Calculated properties

When AgBe2AlO4 (R-3m) is calculated with a calculation of effective masses (r2SCAN on HSE06's structure, without spin-orbit coupling), the average hole effective mass is 1.21 m_e, the hole effective mass in the lightest direction is 0.95 m_e, the highest hole effective mass in any crystal direction is 2.66 m_e, the hole density-of-states effective mass is 5.55 m_e, the energy separation to the next band at the valence band maximum is 2.01 eV and the closest approach in energy of the top valence band to the next lower band around the VBM is 1.78 eV.
When In2Se3 (Cm) is calculated with r2SCAN, without spin-orbit coupling, averaged at 300 K, over all directions, the average hole effective mass is 1.25 m_e.
When KTbCl4 (P4/nbm) is calculated with r2SCAN+rVV10, without spin-orbit coupling, averaged at 300 K, over all directions, the average hole effective mass is 3.44 m_e.
We ran r2SCAN, averaged at 300 K, over all directions on Lu2Se3 (Fddd) and found that its average hole effective mass is 0.73 m_e.